compound  symmetry  theory  result
ZrTiN₂  #8  PET-OMat-S (machine-learned potential)  unit-cell volume 264.1 Å³; number of atoms in the cell 24
HfZrO₄  #59  MACE-MPA-0+D3(BJ) (machine-learned potential)  unit-cell volume (12 atoms) 135.6 Å³